| crystal | symmetry | method | remark | result |
|---|---|---|---|---|
| rhombohedral Bi8Lu3PbSc4Te24 | R3m | r²SCAN+rVV10 | - | cell volume V (hexagonal axes) 3997 Å³; number of formula units Z 3 |
| BaSbTe3F | P4/nmm | r²SCAN+rVV10 | - | unit cell volume 360.4 Å³; number of atoms in the cell 12 |
| PbGe2O6 | Pbcn | DFT-r2SCAN | - | cell volume V (36 atoms) 378.0 Å³; volume per atom 10.50 Å³ |
| monoclinic Ga3NP2 | Cc | PET-OMat-S (machine-learned potential) | - | conventional cell volume 415.7 Å³; number of formula units Z 4 |
| hexagonal GeSi | P-6m2 | DFT-r2SCAN | - | cell volume V 85.23 Å³; number of formula units Z 2 |
| tetragonal GeN4Si2Zn | I-4 | DFT (LDA) | - | volume of the unit cell 174.9 Å³; number of atoms in the cell 16 |
| cubic intermetallic MnNi4Sn | F-43m | DFT-r2SCAN | - | cell volume (24 atoms) 304.8 Å³; volume per atom 12.70 Å³ |
| CaMgSb | I4/mmm | PET-OMat-S (machine-learned potential) | - | unit cell volume (Z = 4) 323.6 Å³ |
| cubic calcium iridium oxide (Ca4Ir6O19) | I23 | DFT-r2SCAN | - | volume of the unit cell 747.0 Å³; number of atoms in the cell 58 |
| orthorhombic intermetallic CaNiIn4 | Cmcm | DFT-r2SCAN | - | cell volume V (24 atoms) 537.1 Å³ |
| tetragonal aluminum phosphide (AlP) | P4_2/mnm | DFT-PBEsol | - | conventional cell volume 171.5 Å³; number of formula units Z 4; volume per atom 21.44 Å³ |
| CsBr3 | Pnma | DFT-HSE06 | - | unit cell volume 682.0 Å³; number of formula units Z 4 |
| trigonal Br2Cl4Pb3 | P-3m1 | rev-vdW-DF2 | - | cell volume 270.1 Å³; number of atoms in the cell 9; volume per atom 30.02 Å³ |
| CuIn2SnBi | P3m1 | optB88-vdW | - | unit cell volume 138.0 Å³; number of formula units Z 1 |
| hexagonal intermetallic La3Pd5 | P-62m | DFT-r2SCAN | - | unit cell volume 179.9 Å³; number of atoms in the cell 8 |
| orthorhombic SSeTi2 | Imm2 | DFT (LDA) | - | unit cell volume 120.2 Å³; number of atoms in the cell 8 |
| tetragonal intermetallic Pd2CuSn | P4/mmm | rMS-RPBEl | - | volume of the conventional unit cell 61.03 Å³; number of formula units Z 1 |
| tetragonal intermetallic HfNi4Ga3 | P4/mmm | MACE-MPA-0 (machine-learned potential) | doubtful: it relaxed to a cell whose proportions differ from the given one's by over 8% | unit cell volume 106.3 Å³; number of formula units Z 1 |
| Sb2Te2S | Pm | r²SCAN+rVV10 | - | unit cell volume 314.1 Å³; number of atoms in the cell 10 |
| tetragonal strontium hafnium ruthenium oxide (Sr2HfRuO6) | I4/m | DFT-PBEsol | - | cell volume 254.7 Å³; number of atoms in the cell 20 |
| monoclinic lead yttrium indium telluride (Pb2YInTe5) | P2_1 | PET-OMAD-S (machine-learned potential) | - | cell volume 587.6 Å³; number of atoms in the cell 18 |
| beta-NbO5P | P2_1/c | DFT-r2SCAN | - | unit cell volume (Z = 8) 799.7 Å³ |
| monoclinic lithium iridium oxide (LiIrO3) | C2/m | DFT-r2SCAN | - | unit cell volume 223.4 Å³; number of atoms in the cell 20 |
| orthorhombic magnesium cadmium zinc oxide (MgCdZn2O4) | Pmn2_1 | DFT-r2SCAN | - | unit cell volume (16 atoms) 204.6 Å³ |
| orthorhombic CdMg4Se4Te | Imm2 | DFT-PBEsol | - | unit cell volume 555.3 Å³; number of formula units Z 2 |
| cubic hafnium ruthenium tin germanide (Hf4Ru8SnGe3) | Pm-3m | DFT-r2SCAN | - | unit cell volume 245.4 Å³; number of formula units Z 1 |
| tetragonal F4S2SrY2 | I4mm | optB86b-vdW | - | cell volume V (Z = 2) 299.2 Å³ |
| Ca3Al2Sb4 | Pnnm | r²SCAN+rVV10 | - | cell volume V 520.6 Å³; number of atoms in the cell 18; volume per atom 28.92 Å³ |
| tetragonal lithium calcium hafnium fluoride (Li2CaHfF8) | I-4 | DFT-r2SCAN | - | cell volume V 271.9 Å³; number of atoms in the cell 24; volume per atom 11.33 Å³ |
| monoclinic At2Br5Cl | Cm | HSE06+D3(BJ) | doubtful: it relaxed to a cell whose proportions differ from the given one's by over 8% | volume of the conventional unit cell 548.5 Å³; number of atoms in the cell 16 |
| tetragonal calcium cobalt phosphide (Ca2Co6P5) | I4/mmm | DFT-r2SCAN | - | unit cell volume 344.8 Å³; number of formula units Z 2 |
| orthorhombic intermetallic V6Mo5Pt | Immm | DFT-r2SCAN | - | unit-cell volume 341.5 Å³; number of formula units Z 2; volume per atom 14.23 Å³ |